Calculated properties

## ordered GaSe0.75S0.25 (space group P6_3mc), holes
r²SCAN + SOC results
Seebeck coefficient (1e+18 cm⁻³ doping, 900 K): 595 μV K⁻¹
Seebeck coefficient (1e+19 cm⁻³ doping, 900 K): 397 μV K⁻¹
Seebeck coefficient (1e+20 cm⁻³ doping, 900 K): 200 μV K⁻¹